r2SCAN meta-GGA predicts that AlIn₃Sb₂As₂ (C2) has a minimum optical phonon frequency ω_min at the Γ point (imaginary modes negative) of 51.92 cm^-1.
r²SCAN+rVV10 predicts that ZrTeSeS (P2₁/m) has a Pugh's ratio B/G of 1.65, a speed of sound (longitudinal) of 3.56 km/s, a transverse sound velocity of 2.06 km/s, a mean sound speed of 2.29 km/s, a Debye temperature of 234 K and a κ_ph,min of 0.51 W/m·K.
r2SCAN meta-GGA predicts that Ca₃BO₃P (P6₃/mmc) (absolute temperature 300 K) has an a-axis κ_ph within one 100 nm crystallite of 2.7 W/m·K, a b-axis lattice thermal conductivity of a single 100 nm grain of 2.7 W/m·K and an intragrain lattice thermal conductivity along c for a grain size of 100 nm of 2.6 W/m·K.
HSE06 hybrid DFT gives Cr₂CaSrO₈ (I4̄m2) a high-frequency dielectric constant of 3.15, a refraction index of 1.78, an optical birefringence of 0.103, a sub-bandgap reflectance of 0.078 and a clamped-ion polarisability of 17.4 Å³ per formula unit.